Calculated properties

At the DFT-PBEsol level, WCu5 (space group R32) (on the lattice of WPt5) (remark: doubtful: the cells may be in different spin or electronic states, so their differences needn't come from the stated change) shows a resistivity times mean free path, ρλ (along c) of 29.17 10⁻¹⁶ Ω m².